RuMg2Li3O6 in No. 12, 99Ru Mössbauer spectrum / r2SCAN meta-GGA / Ru Mössbauer shift δ (w.r.t. Ru metal): 0.08 mm/s / signed quadrupole coupling constant (QCC) of Ru: 0.06 mm/s / electric field gradient V_zz at Ru: 0.73 ×10²¹ V/m² / Ru quadrupolar asymmetry parameter η_Q: 0.75
MgRuRhSn in F-43m, 99Ru Mössbauer spectrum / r2SCAN meta-GGA / Ru Mössbauer shift δ (w.r.t. Ru metal): -0.70 mm/s / signed quadrupole coupling constant (QCC) of Ru: 0.00 mm/s
OsRuNa2O6 in No. 14, 99Ru Mössbauer spectrum / r2SCAN meta-GGA / Ru Mössbauer shift δ (w.r.t. Ru metal): -0.11 mm/s / signed quadrupole coupling constant (QCC) of Ru: 0.06 mm/s / electric field gradient V_zz at Ru: 0.71 ×10²¹ V/m² / Ru quadrupolar asymmetry parameter η_Q: 0.82
RuV12Ge3 in No. 47, 99Ru Mössbauer spectrum / r2SCAN meta-GGA / Ru Mössbauer shift δ (w.r.t. Ru metal): 0.42 mm/s / signed quadrupole coupling constant (QCC) of Ru: 0.16 mm/s / electric field gradient V_zz at Ru: 2.03 ×10²¹ V/m² / Ru quadrupolar asymmetry parameter η_Q: 0.78
RuYGe2 in No. 11, 99Ru Mössbauer spectrum / r2SCAN meta-GGA / Ru Mössbauer shift δ (w.r.t. Ru metal): -0.36 mm/s / signed quadrupole coupling constant (QCC) of Ru: -0.33 mm/s / electric field gradient V_zz at Ru: -4.24 ×10²¹ V/m² / Ru quadrupolar asymmetry parameter η_Q: 0.31
RuNi3Ca2P4 in No. 115, 99Ru Mössbauer spectrum / r2SCAN meta-GGA / Ru Mössbauer shift δ (w.r.t. Ru metal): -0.37 mm/s / signed quadrupole coupling constant (QCC) of Ru: -0.26 mm/s / electric field gradient V_zz at Ru: -3.41 ×10²¹ V/m² / Ru quadrupolar asymmetry parameter η_Q: 0.00
ZnCuRuSc in No. 47, 99Ru Mössbauer spectrum / r2SCAN meta-GGA / Ru Mössbauer shift δ (w.r.t. Ru metal): -0.37 mm/s / signed quadrupole coupling constant (QCC) of Ru: -0.75 mm/s / electric field gradient V_zz at Ru: -9.68 ×10²¹ V/m² / Ru quadrupolar asymmetry parameter η_Q: 0.56
GaRhRuSi in No. 216, 99Ru Mössbauer spectrum / r2SCAN meta-GGA / Ru Mössbauer shift δ (w.r.t. Ru metal): -0.58 mm/s / signed quadrupole coupling constant (QCC) of Ru: 0.00 mm/s
Au3RuY4 in No. 123, 99Ru Mössbauer spectrum / r2SCAN meta-GGA / Ru Mössbauer shift δ (w.r.t. Ru metal): -0.17 mm/s / signed quadrupole coupling constant (QCC) of Ru: 0.20 mm/s / electric field gradient V_zz at Ru: 2.54 ×10²¹ V/m² / Ru quadrupolar asymmetry parameter η_Q: 0.00
RuFeScP2 in No. 119, 99Ru Mössbauer spectrum / r2SCAN meta-GGA / Ru Mössbauer shift δ (w.r.t. Ru metal): -0.27 mm/s / signed quadrupole coupling constant (QCC) of Ru: 0.13 mm/s / electric field gradient V_zz at Ru: 1.68 ×10²¹ V/m² / Ru quadrupolar asymmetry parameter η_Q: 0.00
PtRu2Y4 in No. 166, 99Ru Mössbauer spectrum / r2SCAN meta-GGA / Ru Mössbauer shift δ (w.r.t. Ru metal): 0.15 mm/s / signed quadrupole coupling constant (QCC) of Ru: -0.02 mm/s / electric field gradient V_zz at Ru: -0.24 ×10²¹ V/m² / Ru quadrupolar asymmetry parameter η_Q: 0.00
Ga2ZnRu4Fe in No. 123, 99Ru Mössbauer spectrum / r2SCAN meta-GGA / Ru Mössbauer shift δ (w.r.t. Ru metal): -0.46 mm/s